Computed values

SrNi12B6 (R-3m) by DFT (r2SCAN) (remark: without LO-TO splitting) -> ω_max(Γ) 620 cm-1
HfPdGe2 (P4/mmm) by rev-vdW-DF2 (remark: without LO-TO splitting) -> ω_max(Γ) 203 cm-1